DFT results

Formula; Symmetry; Theory; Result; experiment
tetragonal Mg2SnSiAs4; I-4; HSE06 hybrid DFT; "electronic permittivity 8.88; refractive index 2.98; birefringence 0.094; reflectance below the gap 0.247; electronic polarisability 34.9 Å³ per formula unit"; -
tetragonal Rb2MnBr4; I4/mmm; r²SCAN+U+rVV10 and HSE06; "electronic permittivity 2.96; ionic permittivity 4.97; refractive index 1.72; birefringence 0.038; reflectance below the gap 0.070; electronic polarisability 22.4 Å³ per formula unit"; -
rhombohedral potassium niobium oxide; R3m; r2SCAN meta-GGA; "electronic permittivity 4.87; ionic permittivity 28.8; refractive index 2.21; birefringence 0.098; reflectance below the gap 0.142; electronic polarisability 8.75 Å³ per formula unit"; "KNbO3 (Amm2): electronic permittivity = 4.69, refractive index = 2.2912 (single crystal, at 600 nm); KNbO3 (orthorhombic, Amm2): size of the birefringence = 0.1323 (single crystal, at 1064 nm)"
orthorhombic C3H5NO2SZn; P212121; r²SCAN and r²SCAN+rVV10; "electronic permittivity 3.19; ionic permittivity 2.31; refractive index 1.79; birefringence 0.044; reflectance below the gap 0.080; electronic polarisability 12.2 Å³ per formula unit"; -